| crystal | space group | method | result |
|---|---|---|---|
| L12 Pd3V | - | r2SCAN | isochoric heat capacity (50 K) 30.0 J/(mol K); isochoric heat capacity (100 K) 68.4 J/(mol K); isochoric heat capacity (200 K) 90.0 J/(mol K); isochoric heat capacity (298 K) 95.2 J/(mol K); isochoric heat capacity (600 K) 98.8 J/(mol K); isochoric heat capacity (1000 K) 99.2 J/(mol K) |
| ordered Ba1.5Sr1.5Ga2 | Amm2 | r2SCAN | energy above hull 63 meV/atom; cohesive energy 2.63 eV/atom; states at Fermi level 0.59 per eV per atom; unenhanced Sommerfeld coefficient 6.90 mJ/(mol K²); density 4.27 g/cm³ |